Computed values

| Formula | Functional | Remark | Result |
|---|---|---|---|
| non-crystalline hafnium yttrium strontium oxide (Hf0.7Y0.22Sr0.08O1.81) | r²SCAN+rVV10 | a learned potential made the glass | mean Born charge (Hf) 4.85 e; mean Born charge (O) -2.47 e; mean Born charge (Sr) 2.64 e; mean Born charge (Y) 3.86 e |
| amorphous Zn68W20Ge12 oxide | r²SCAN+rVV10 | a learned potential made the glass | mean Born charge (Ge) 3.34 e; mean Born charge (O) -1.95 e; mean Born charge (W) 5.27 e; mean Born charge (Zn) 2.26 e |
| non-crystalline IGTO (In:Ga:Sn = 48:32:20) | r²SCAN+rVV10 | a learned potential made the glass | mean Born charge (Ga) 2.98 e; mean Born charge (In) 3.31 e; mean Born charge (O) -2.09 e; mean Born charge (Sn) 4.01 e |
| non-crystalline IGZO (Zn:In:Ga = 43:30:27) | r²SCAN+rVV10 | a learned potential made the glass | mean Born charge (Ga) 2.91 e; mean Born charge (In) 3.23 e; mean Born charge (O) -2.07 e; mean Born charge (Zn) 2.13 e |
| amorphous Ta80Pb20 oxide | r²SCAN+rVV10 | a learned potential made the glass | mean Born charge (O) -2.46 e; mean Born charge (Pb) 3.27 e; mean Born charge (Ta) 5.94 e |
| non-crystalline zirconium tantalum oxide (Zr0.71Ta0.29O2.145) | r²SCAN+rVV10 | a learned potential made the glass | mean Born charge (O) -2.54 e; mean Born charge (Ta) 5.93 e; mean Born charge (Zr) 5.27 e |
| non-crystalline IGTO (Sn:Ga:In = 79:13:8) | r²SCAN+rVV10 | a learned potential made the glass | mean Born charge (Ga) 3.14 e; mean Born charge (In) 3.43 e; mean Born charge (O) -2.09 e; mean Born charge (Sn) 4.15 e |
| non-crystalline zinc germanium indium aluminum oxide (Zn0.42Ge0.25In0.17Al0.16O1.415) | r²SCAN+rVV10 | a learned potential made the glass | mean Born charge (Al) 2.77 e; mean Born charge (Ge) 3.38 e; mean Born charge (In) 3.21 e; mean Born charge (O) -1.93 e; mean Born charge (Zn) 2.14 e |
| non-crystalline Zn-Ga-O (cation ratio Zn:Ga = 78:22) | r²SCAN+rVV10 | a learned potential made the glass | mean Born charge (Ga) 2.81 e; mean Born charge (O) -2.02 e; mean Born charge (Zn) 2.08 e |
| non-crystalline tin gallium silicon oxide (Sn0.64Ga0.2Si0.16O1.9) | r²SCAN+rVV10 | a learned potential made the glass | mean Born charge (Ga) 3.06 e; mean Born charge (O) -1.97 e; mean Born charge (Si) 3.38 e; mean Born charge (Sn) 4.04 e |
| non-crystalline indium tin silicon germanium oxide (In0.46Sn0.31Si0.17Ge0.06O1.77) | r²SCAN+rVV10 | a learned potential made the glass | mean Born charge (Ge) 3.45 e; mean Born charge (In) 3.33 e; mean Born charge (O) -2.00 e; mean Born charge (Si) 3.28 e; mean Born charge (Sn) 3.97 e |
| amorphous Ge42S58 | r²SCAN+rVV10 | a learned potential made the glass | mean Born charge (Ge) 2.32 e; mean Born charge (S) -1.68 e |